First-principles data

DFT-r2SCAN gives LiCa2HgF8 (P-1) a volume of 13 Å³ per atom.
DFT-r2SCAN gives ScCoGe (P-62m) a shear modulus of 74.7 GPa, a Young's modulus of 185 GPa, a Poisson ratio of 0.24, a density of 6.26 g/cm³, a hydrostatic bulk modulus of 117 GPa and a universal anisotropy index of 0.60.
r²SCAN with spin–orbit coupling predicts that rock-salt SnSe (remark: The undoped crystal's own electrons and holes change the coefficient by 10 μV/K or more up to 10¹⁸ per cm³ at 300 K, up to 10¹⁹ at 600 K and up to 10²⁰ at 900 K, and the second set's often at heavier doping and lower temperature too. Those values, of which some even have their sign reversed, hang on the gap, and on giving electrons and holes the same relaxation time. r2SCAN usually makes a gap too narrow. HSE06 gives these bands a gap of 0.20 eV) has a undoped Seebeck coefficient (300 K) of -72 μV/K, a undoped Seebeck coefficient (600 K) of -34 μV/K and a undoped Seebeck coefficient (900 K) of -8 μV/K.
SevenNet-l3i5+D3(BJ) (machine-learned potential) gives In4HgAs4O (R3m, no. 160) a formation energy of -0.2 eV per atom.
DFT-r2SCAN predicts that AgCuS (Fddd) has a hole mass (along b) of 0.83 m_e, a hole mass (along a) of 0.86 m_e and a hole mass (along c) of 1.1 m_e.
r²SCAN+rVV10 gives cubic Lu2Sn2O7(110)/cubic PbSe(110) a work of separation of 0.659 J/m², a shortest distance across of 2.21 Å and an interface dipole of -0.0628 eV.
DFT-r2SCAN gives La4O4TeSe (P4/mmm, no. 123) a density of 6.36 g/cm³, an energy above competing phases of 6 meV/atom and a cohesive energy of 6.53 eV/atom.
DFT-r2SCAN gives AgPd7Se2 (I4/mmm, no. 139) an interband ε2 (3 eV) of 10 and an interband ε2 (5 eV) of 4.2.
DFT-r2SCAN predicts that AlYSrS4 (P2_1/m, no. 11) has a volume of 24 Å³ per atom.
DFT-r2SCAN predicts that Ni0.59Ti0.25Nb0.09Zr0.07 glass (remark: a learned potential made the glass) has a Kubo-Greenwood resistivity at 300 K of 186 μΩ cm.
DFT-PBEsol gives MgMnCo2 (P4/mmm) a volume of 12 Å³ per atom.
DFT-r2SCAN predicts that Gd3SiO5N (Cmc2_1, no. 36) has a shear modulus of 68 GPa and a Young's modulus of 176 GPa.